Calculated properties

Calculations on Sc4GeS2 (space group Cmcm) with DFT-r2SCAN yield a spectral width of the hyperbolic region of 0.00 eV, a chroma C* of 2, a lightness L* of 69.1, an a* of -1, a CIELAB yellow-blue coordinate b* of -1 and a minimum ħω_p over polarizations of 1.98 eV.
With DFT-r2SCAN, we obtain for MgCuSn (space group P-6m2) a spectral width of the hyperbolic region of 0.03 eV, a chroma C* of 1, a lightness L* of 84, an a* of -1, a CIELAB yellow-blue coordinate b* of 0.0 and a minimum ħω_p over polarizations of 3.78 eV.
Calculations on La₄Zn₂O (space group I4/mmm) with DFT-r2SCAN yield a spectral width of the hyperbolic region of 0.00 eV, a chroma C* of 6, a lightness L* of 81.7, an a* of -5, a CIELAB yellow-blue coordinate b* of 3 and a minimum ħω_p over polarizations of 2.40 eV.
With DFT-r2SCAN, we obtain for Ca₃ZnSi₂ (space group Pnma) a spectral width of the hyperbolic region of 0.21 eV, a chroma C* of 3, a lightness L* of 75, an a* of -1, a CIELAB yellow-blue coordinate b* of 2 and a minimum ħω_p over polarizations of 0.69 eV.
With DFT-r2SCAN, we obtain for LaMg2Bi2 (space group P-3m1) a spectral width of the hyperbolic region of 0.43 eV, a chroma C* of 3, a lightness L* of 71, an a* of -1, a CIELAB yellow-blue coordinate b* of 3 and a minimum ħω_p over polarizations of 1.08 eV.
Calculations on Ir₃Pt (space group R-3m) with DFT-r2SCAN yield a spectral width of the hyperbolic region of 0.00 eV, a chroma C* of 1, a lightness L* of 90, an a* of 0.00, a CIELAB yellow-blue coordinate b* of 1 and a minimum ħω_p over polarizations of 6.21 eV.